Simulation summary

Crystal	Space group	Functional	Result
Pd4Pt2Bi	#12	r2SCAN meta-GGA	mean Bader basin volume (Pd) 15.4 Å³; mean Bader basin volume (Pt) 17.2 Å³; mean Bader basin volume (Bi) 17.9 Å³
hexagonal Pd2Ge	P-62m	r2SCAN meta-GGA	mean linear thermal expansion at 300 K 14.3 ppm/K; mean linear thermal expansion from 300 to 1000 K 14.8 ppm/K; fully quasi harmonic thermal expansion at 300 K 16.6 ppm/K; electrons part of thermal expansion 0.1 ppm/K; mean Gruneisen parameter at 300 K 2.63; thermal pressure at 300 K 6.9 MPa/K
Sc2TiN2	R-3m	MS0	density of states within about 0.2 eV of the Fermi level 0.390 states/eV per atom
K2LaAcS4	P2/m	r2SCAN + SOC	valence spin splitting 0.00 meV; valence spin splitting coefficient α 0.00 eV Å; conduction spin splitting 0.00 meV; conduction spin splitting coefficient α 0.00 eV Å
YSc3Zr2N6	#12	r2SCAN meta-GGA	mean Bader charge (Y) 1.86 e; mean Bader charge (Sc) 1.82 e; mean Bader charge (Zr) 2.13 e; mean Bader charge (N) -1.93 e
RbCuZrTeS2	#63	r2SCAN+rVV10	formation energy -1.28 eV per atom
LaNi	Cmcm	r2SCAN meta-GGA	mean energy of a set of vacancies 1.19 eV
Fe2BP3O12	#176	r2SCAN + SOC	magnetic anisotropy constant -0.10 MJ/m³; magnetic anisotropy energy -0.068 meV per magnetic atom